{"compound": "Y2PtSi3", "space_group": "P6/mmm", "method": "r²SCAN", "vibrational contribution to the entropy at 50 K [J/(mol K)]": 15.6, "vibrational contribution to the entropy at 100 K [J/(mol K)]": 55.8, "vibrational contribution to the entropy at 200 K [J/(mol K)]": 126.6, "vibrational contribution to the entropy at 298 K [J/(mol K)]": 177.0, "vibrational contribution to the entropy at 600 K [J/(mol K)]": 275.4, "vibrational contribution to the entropy at 1000 K [J/(mol K)]": 350.4}
{"compound": "Ba3Pt3Ga8", "space_group": "Immm", "method": "r²SCAN", "E above hull [meV atom⁻¹]": 83, "cohesive energy [eV atom⁻¹]": 3.93, "total DOS at the Fermi energy [per eV per atom]": 0.26, "bare Sommerfeld coefficient [mJ/(mol K²)]": 8.5, "ρ [g/cc]": 8.12, "DFT+SOC formation energy [eV atom⁻¹]": -0.637}
{"compound": "CaCeCu2Ge2", "space_group": "P-3m1", "method": "r²SCAN", "E above hull [meV atom⁻¹]": 0.0, "cohesive energy [eV atom⁻¹]": 4.22, "total DOS at the Fermi energy [per eV per atom]": 0.35, "bare Sommerfeld coefficient [mJ/(mol K²)]": 4.92, "ρ [g/cc]": 6.21}
{"compound": "Y6PaO12", "space_group": "R-3", "method": "r²SCAN", "E above hull [meV atom⁻¹]": 51, "cohesive energy [eV atom⁻¹]": 7.20, "total DOS at the Fermi energy [per eV per atom]": 0.56, "bare Sommerfeld coefficient [mJ/(mol K²)]": 25.1, "ρ [g/cc]": 5.88, "DFT+SOC formation energy [eV atom⁻¹]": -3.776}
{"compound": "MgAl3SiO6(BO3)", "space_group": "Pnma", "method": "r²SCAN", "Cv(50 K) [J/(mol K)]": 12, "Cv(100 K) [J/(mol K)]": 56, "Cv(200 K) [J/(mol K)]": 158, "Cv(298 K) [J/(mol K)]": 226, "Cv(600 K) [J/(mol K)]": 318, "Cv(1000 K) [J/(mol K)]": 351}
{"compound": "SrCaCu4Ge2", "space_group": "P-6m2", "method": "r²SCAN", "E above hull [meV atom⁻¹]": 76, "cohesive energy [eV atom⁻¹]": 3.70, "total DOS at the Fermi energy [per eV per atom]": 0.30, "bare Sommerfeld coefficient [mJ/(mol K²)]": 5.60, "ρ [g/cc]": 5.65}
{"compound": "ZrPtZn3", "space_group": "P2_1/m", "method": "r²SCAN", "E above hull [meV atom⁻¹]": 82, "cohesive energy [eV atom⁻¹]": 3.66, "total DOS at the Fermi energy [per eV per atom]": 0.46, "bare Sommerfeld coefficient [mJ/(mol K²)]": 5.40, "ρ [g/cc]": 10.18, "DFT+SOC formation energy [eV atom⁻¹]": -0.493}
{"compound": "Th2Hg", "space_group": "I4/mcm", "method": "r²SCAN", "E above hull [meV atom⁻¹]": 0.0, "cohesive energy [eV atom⁻¹]": 4.32, "total DOS at the Fermi energy [per eV per atom]": 1.05, "bare Sommerfeld coefficient [mJ/(mol K²)]": 7.44, "ρ [g/cc]": 12.42, "DFT+SOC formation energy [eV atom⁻¹]": -0.261}
{"compound": "Sc2RhPt", "space_group": "Fm-3m", "method": "r²SCAN", "E above hull [meV atom⁻¹]": 21, "cohesive energy [eV atom⁻¹]": 5.97, "total DOS at the Fermi energy [per eV per atom]": 0.54, "bare Sommerfeld coefficient [mJ/(mol K²)]": 5.04, "ρ [g/cc]": 9.40, "DFT+SOC formation energy [eV atom⁻¹]": -1.164}
{"compound": "CsCl-type iron monoaluminide (FeAl)", "method": "PBEsol+DMFT", "coefficient of the T-linear term in the electronic heat capacity [mJ/(mol K²)]": 11.322}
{"compound": "La3ZnIn2", "space_group": "P4/mmm", "method": "r²SCAN", "E above hull [meV atom⁻¹]": 16, "cohesive energy [eV atom⁻¹]": 3.55, "total DOS at the Fermi energy [per eV per atom]": 0.70, "bare Sommerfeld coefficient [mJ/(mol K²)]": 9.90, "ρ [g/cc]": 6.69}
{"compound": "Tl2NaRhF6", "space_group": "Fm-3m", "method": "GGA-PBEsol", "lowest zone-center optical phonon frequency (negative if imaginary) [cm⁻¹]": 38.14, "mean coefficient of linear thermal expansion at room temperature [10⁻⁶/K]": 33.52, "Grüneisen γ(300 K)": 2.098, "heat capacity at room temperature under constant pressure [J/(mol K)]": 235.2, "third-law entropy at 298.15 K [J/(mol K)]": 354.5}